At the rMS-RPBEl level, TiPt3 (space group I4/mmm) shows an enthalpy of formation of -0.9 eV atom⁻¹.
According to DFT-r2SCAN, AlHf₂Si (space group P2₁/m) has an occupation n_5d per Hf atom of 3.2, a centroid of the occupied Hf 5d PDOS (EF = 0) of -2.04 eV, an occupation n_3p per Al atom of 2.3, a centroid of the occupied Al 3p PDOS (EF = 0) of -3.10 eV, an occupation n_3p per Si atom of 3.0 and a centroid of the occupied Si 3p PDOS (EF = 0) of -3.51 eV.